{"compound": "Cs3 Pu2 S6 Zr1", "space_group": "C2/m", "method": "r²SCAN+rVV10", "volume of the conventional unit cell [Å³]": 682.8, "number of formula units Z": 2}
{"compound": "Bi2PbTiO6", "space_group": "Pmm2", "method": "MACE-MPA-0 (machine-learned potential)", "unit cell volume [Å³]": 186.0, "number of atoms in the cell": 10}